Q: What does HSE06 give for a pair made of Si incorporated on the Al sublattice and Si incorporated on the Al sublattice in AlN?
A: The spin magnetic moment in the +2 charge state is 0 Bohr magnetons and the spin magnetic moment in the 0 charge state is 0 Bohr magnetons.

Q: What does HSE06 give for Na on Zn's site next to Na on Zn's site in wurtzite ZnO [P63mc]?
A: The spin magnetic moment in the -1 charge state is 1 Bohr magnetons and the spin magnetic moment in the -2 charge state is 0 Bohr magnetons.

Q: What does HSE06 give for a pair made of a H interstitial and an O vacancy defect in monoclinic HfO2 [P21/c, monoclinic] (remark: the atom fills the vacancy)?
A: The spin magnetic moment in the +1 charge state is 0 Bohr magnetons.

Q: What does HSE06 give for Si on In's site next to Sn on In's site in bixbyite In2O3 [Ia-3]?
A: The spin magnetic moment in the +2 charge state is 0 Bohr magnetons.

Q: What does HSE06 give for Al on Zr's site next to Al on Zr's site in HfZrO4 [Pc] (an ordered alloy)?
A: The spin magnetic moment in the -2 charge state is 0 Bohr magnetons.

Task: estimate the HSE06 result for a pair made of an O vacancy defect and Sn incorporated on the In sublattice in InGaZnO4 [P2/m, monoclinic] (chemically ordered alloy).
Answer: spin magnetic moment in the +3 charge state 0 Bohr magnetons and spin magnetic moment in the +1 charge state 0 Bohr magnetons

Q: What does HSE06 give for a pair made of an O vacancy defect and Zr incorporated on the La sublattice in A-La2O3?
A: The spin magnetic moment in the +2 charge state is 1 Bohr magnetons.

Task: estimate the HSE06 result for a pair made of Sc incorporated on the Ga sublattice and B incorporated on the Ga sublattice in GaN.
Answer: spin magnetic moment in the +1 charge state 1 Bohr magnetons and spin magnetic moment in the 0 charge state 0 Bohr magnetons